Task: estimate the EAM (force field) result for Ag4Pd7 (space group C2/m).
Answer: lowest zone-centre optic mode frequency (negative when imaginary) 61.97 cm⁻¹

Q: What does r2SCAN give for Al5O3N3 (space group Pmm2) (at 300 K)?
A: The intragrain lattice thermal conductivity along a for a grain size of 100 nm is 69 W m⁻¹ K⁻¹, the lattice thermal conductivity κ_L of an individual 100 nm crystallite along the b axis is 16 W m⁻¹ K⁻¹ and the c-axis κ_ph within one 100 nm crystallite is 27 W m⁻¹ K⁻¹.

Task: estimate the r2SCAN result for SnNb6Sb (space group Amm2).
Answer: 5s orbital population per Sb atom (occupied states) 1.4, barycentre of the filled part of the Sb 5s band referenced to the Fermi energy -10.92 eV, 5p orbital population per Sb atom (occupied states) 3.4 and barycentre of the filled part of the Sb 5p band referenced to the Fermi energy -4.40 eV

Task: estimate the HSE06 result for BaPdIn2Si (space group I4mm).
Answer: calculated band gap 0.0 eV

Task: estimate the r2SCAN result for Sn2Zn2AsP3 (space group C2).
Answer: bulk modulus K 71 GPa

Task: estimate the r2SCAN result for Ga2AgCa3 (space group Cmmm).
Answer: L* (CIELAB colour) 80, a* value 3, b* (CIELAB color) 7 and chroma C* 8

Q: What does HSE06 give for the (101) surface of C20H32CdN4O6S2 (space group P-1) (ending in O (out of OH2S) over H, H (out of CH3), CH2 (out of CH3), H2S (out of OH2S) and N, from the bulk band edges)?
A: The E_vac − E_CBM is 2.9 eV.

Task: estimate the r2SCAN result for HgNa6Cl8 (space group Fm-3m).
Answer: m_e* 0.69 m_0